DFT results

Formula & Symmetry & Method & Result \\
\hline
rhombohedral Ir4 S3 Sb4 Te1 & R3 & MACE-MPA-0+D3(BJ) (machine-learned potential) & unit cell volume (hexagonal axes) 696.8 Å³; number of atoms in the cell 36 \\
tetragonal Fe6 Ni6 Th1 & P4/nmm & r2SCAN & unit cell volume 332.3 Å³; number of atoms in the cell 26 \\
monoclinic Ba1 Sb2 & P21/m & PBE+D3(BJ) & unit cell volume (6 atoms) 205.3 Å³ \\
tetragonal Mg1 Na2 S4 Sn1 & I-42m & LDA & unit cell volume (16 atoms) 323.0 Å³ \\
tetragonal Ba1 Ca1 Sr4 & P4/mmm & SCAN+rVV10 & unit cell volume 324.5 Å³; number of atoms in the cell 6 \\
triclinic Cu6 Ir1 & P-1 & HSE06 & unit cell volume (7 atoms) 86.34 Å³; volume per atom 12.33 Å³ \\
cubic Nb1 Pt1 Ta2 & Fm-3m & PBEsol & unit cell volume (16 atoms) 267.7 Å³ \\
tetragonal Al1 Pd6 Ta1 & P4/mmm & EAM (force field) & unit cell volume (Z = 1) 123.6 Å³ \\
Bi2FeTiO6 & P21/c & r2SCAN+U & unit cell volume (Z = 2) 246.8 Å³ \\
monoclinic Al2 Au2 Cu3 & C2/m & PET-OMAD-S (machine-learned potential) & unit cell volume (14 atoms) 194.5 Å³ \\
monoclinic Li5 N3 Si1 & C2/m & PBE & unit cell volume 325.1 Å³; number of atoms in the cell 36; volume per atom 9.030 Å³ \\
trigonal Co5 Mn3 Pt2 & P3m1 & PET-OMat-S (machine-learned potential) & unit cell volume (10 atoms) 118.6 Å³ \\